First-principles data

[DFT (PBE)] AuCrS2 in R-3m, no. 166: unit cell volume (hexagonal axes) = 230.0 Å³, number of atoms in the cell = 12, volume per atom = 19.17 Å³
[r2SCAN meta-GGA] LaNiPdGe2 in I-4m2, no. 119: unit cell volume = 184.7 Å³, number of atoms in the cell = 10, volume per atom = 18.47 Å³